Formula	Space group	Theory	Remark	Result
Mn$_{3}$TeO$_{8}$	No. 1	r2SCAN+U and HSE06	-	optical dielectric constant 5.85; ε$_{ion}$ 8.13; refractive index n 2.42; birefringence 0.356; R (below E$_{g}$) 0.172; clamped-ion polarisability 18.3 Å³ per formula unit
CoS2O6F2	P-3	DFT-HSE06	-	optical dielectric constant 2.32; refractive index n 1.52; birefringence 0.075; R (below E$_{g}$) 0.043; clamped-ion polarisability 10.4 Å³ per formula unit
calcium bismuth oxide Ca$_{2}$Bi$_{2}$O$_{5}$	No. 2	DFT-HSE06	-	optical dielectric constant 4.23; refractive index n 2.06; birefringence 0.118; R (below E$_{g}$) 0.119; clamped-ion polarisability 18.5 Å³ per formula unit
Li3VO4	Pmn21	DFT-r2SCAN	-	optical dielectric constant 3.06; ε$_{ion}$ 3.45; refractive index n 1.75; birefringence 0.049; R (below E$_{g}$) 0.074; clamped-ion polarisability 8.15 Å³ per formula unit
Pb$_{2}$NbO$_{8}$Se$_{2}$Cl	No. 4	DFT-HSE06	-	optical dielectric constant 4.01; refractive index n 2.00; birefringence 0.187; R (below E$_{g}$) 0.112; clamped-ion polarisability 28.1 Å³ per formula unit
Zn3SnS2F6	P-3m1	DFT-r2SCAN	has imaginary modes	optical dielectric constant 3.29; refractive index n 1.81; birefringence 0.117; R (below E$_{g}$) 0.084; clamped-ion polarisability 18.7 Å³ per formula unit; highest infrared-active longitudinal optical mode frequency 547 cm⁻¹
La$_{2}$LiHO$_{3}$	No. 71	DFT-r2SCAN	-	optical dielectric constant 4.96; ε$_{ion}$ 27.9; refractive index n 2.23; birefringence 0.130; R (below E$_{g}$) 0.145; clamped-ion polarisability 11.8 Å³ per formula unit